Cu7Zn4Al (P-1) was studied in r2SCAN meta-GGA, where its resistivity times mean free path along worst axis equals 10.4 ×10⁻¹⁶ Ω m².
Within r2SCAN meta-GGA, MgPtZn₁₁ (C2/m) is found to have a resistivity times mean free path along worst axis of 13.3 ×10⁻¹⁶ Ω m².
Within r2SCAN+rVV10, SSeTa (R3m) is found to have a resistivity times mean free path along worst axis of 544 ×10⁻¹⁶ Ω m² and a spin polarisation of current of 8 %.
Within r2SCAN meta-GGA, LuRe₂ (P6₃/mmc) is found to have a resistivity times mean free path along worst axis of 14.3 ×10⁻¹⁶ Ω m².
Within r2SCAN meta-GGA, Al₂Sr₃Zn₄ (C2/m) is found to have a resistivity times mean free path along worst axis of 32.7 ×10⁻¹⁶ Ω m².
Ta3VCr8 (P3m1) was studied in r2SCAN meta-GGA, where its resistivity times mean free path along worst axis equals 15.0 ×10⁻¹⁶ Ω m².
Within r2SCAN meta-GGA, CaPPt (I4₁md) is found to have a resistivity times mean free path along worst axis of 47.9 ×10⁻¹⁶ Ω m².
Within r2SCAN meta-GGA, Sc5Zn3 (P4/mmm) is found to have a resistivity times mean free path along worst axis of 151 ×10⁻¹⁶ Ω m².
Within r2SCAN+rVV10, As₂IrY₆ (P6̄2m) is found to have a resistivity times mean free path along worst axis of 81.4 ×10⁻¹⁶ Ω m² and a spin polarisation of current of 40 %.
Within r2SCAN meta-GGA, Al₉FeSr (P6₃/mmc) is found to have a resistivity times mean free path along worst axis of 24.6 ×10⁻¹⁶ Ω m².
Within r2SCAN meta-GGA, PdAu2O4 (P4/ncc) is found to have a resistivity times mean free path along worst axis of 118 ×10⁻¹⁶ Ω m².
Within r2SCAN meta-GGA, Eu3Rh (Pnma) is found to have a resistivity times mean free path along worst axis of 50.1 ×10⁻¹⁶ Ω m² and a spin polarisation of current of -37 %.
BaGa₃Pd₅ (Cmcm) was studied in r2SCAN meta-GGA, where its resistivity times mean free path along worst axis equals 27.8 ×10⁻¹⁶ Ω m².
YPt2Al3 (P6/mmm) was studied in r2SCAN meta-GGA, where its resistivity times mean free path along worst axis equals 21.9 ×10⁻¹⁶ Ω m².
Within r2SCAN+rVV10, AuBa₂Sb₃ (Fmmm) is found to have a resistivity times mean free path along worst axis of 107 ×10⁻¹⁶ Ω m².
Within r2SCAN meta-GGA, Ba2Sr3Au4 (P21/c) is found to have a resistivity times mean free path along worst axis of 43.2 ×10⁻¹⁶ Ω m².